Calculated properties

With r²SCAN, we obtain for Dy2Tl in Pmmn a C11 of 98.7 GPa, a C12 of 26.2 GPa, a C13 of 61.8 GPa, a C22 of 105 GPa, a C23 of 27.9 GPa and a C33 of 102 GPa.
Calculations on TlSnAsTe3 in P21/m with r2SCAN+rVV10 yield a mean Bader atomic volume of thallium of 30.7 Å³, a mean Bader atomic volume of tin of 23.6 Å³, a mean Bader atomic volume of arsenic of 23.7 Å³ and a mean Bader atomic volume of tellurium of 39.8 Å³.
Calculations on CsSb(SO4)2 in P2_12_12_1 with r²SCAN yield an energy spacing of the two uppermost valence bands of 0.00 eV.
Calculations on MgNiI4 in P2/m with HSE06 yield a computed electronic band gap of a single layer of 2.66 eV.
Calculations on a magnesium self-interstitial in spinel magnesium scandium selenide in Fd-3m with r2SCAN with HSE06 band edges (remark: further charges may be stable) yield a transition level ε(2+/+) measured from the VBM of 1.90 eV, a transition level ε(2+/+) measured down from the CBM of 0.13 eV, a transition level ε(+/0) measured from the VBM of 2.00 eV and a transition level ε(+/0) measured down from the CBM of 0.03 eV.
With r2SCAN+rVV10, we obtain for Cs3Sn4Br12 in Im-3m an average interband ε₂ between 800 and 2500 nm of 0.06.
With r²SCAN, we obtain for LuY15Ge16O56 in R-3m a cell volume per atom of 11 Å³/atom.
Calculations on electrons in BaCaMgSbP in Cmc21 with r2SCAN + spin-orbit coupling (remark: The undoped crystal's own electrons and holes change the coefficient by 10 μV/K or more up to 10¹⁸ per cm³ at 900 K, and the second set's often at heavier doping and lower temperature too. Those values hang on the gap, and on giving electrons and holes the same relaxation time. r2SCAN usually makes a gap too narrow. HSE06 gives these bands a gap of 1.19 eV) yield a thermoelectric power (TEP) at 900 K with doping of 1e+18 per cubic centimetre of -528 μV K⁻¹, a thermoelectric power (TEP) at 900 K with doping of 1e+19 per cubic centimetre of -360 μV K⁻¹, a thermoelectric power (TEP) at 900 K with doping of 1e+20 per cubic centimetre of -177 μV K⁻¹ and a thermoelectric power (TEP) at 900 K with doping of 1e+21 per cubic centimetre of -63 μV K⁻¹.
With SCC-DFTB+LJ (tight binding), we obtain for C26H10N4 in P-1 (at 2 GPa) a computed E_gap of 1.0 eV.
Calculations on Sc4HfIn5 in P4/mmm with r²SCAN yield a hafnium electric field gradient (Vzz) of 14.8 ×10²¹ V/m², an EFG asymmetry parameter η at the Hf site of 0.00, a magnitude of CQ(Hf) of 1208 MHz and a highest Hf NQR frequency of 259 MHz.
With r²SCAN, we obtain for HfTi2Ni4Sb4 in I-42m a dominant Raman mode frequency of 230 cm^-1, a percentage of the total Raman spectral area in the strongest line of 24, a Raman scattering efficiency of the most intense mode of 2200 ×10⁻⁹ per cm per sr, a differential Raman cross section per unit volume summed over all lines of 9000 ×10⁻⁹ per cm per sr and an average electronic contribution to the dielectric constant of 19.26.
Calculations on V5Mo4Au in P4/mmm with r²SCAN yield an average QTAIM charge of V of 0.74 e, an average QTAIM charge of Mo of -0.62 e and an average QTAIM charge of Au of -1.19 e.
With r2SCAN+rVV10, we obtain for galenobismutite (PbBi2S4) a u_rms(S) along a at 298 K of 0.119 Å, an rms displacement of S along the b axis at 298 K of 0.099 Å and a 298 K rms displacement ⟨u_c²⟩^(1/2) of sulfur atoms of 0.106 Å.
With PBE0, we obtain for BaTm2CuO5 in Pnma (remark: 4f moments left out) a local spin moment on Cu of 0.71 μ_B.
Calculations on the (100) MgY2Cu2 surface in P4/mbm (3.8 Å film) with r²SCAN (remark: doubtful) yield an average DOS within approximately ±0.2 eV of the Fermi level of 0.748 states/eV per atom.
Calculations on MnFe2PtPd2 in P4mm with PBEsol+DMFT yield a largest screened d-shell local moment in the paramagnetic phase of 3.796 μ_B and a largest instantaneous d-electron local moment of 3.916 μ_B.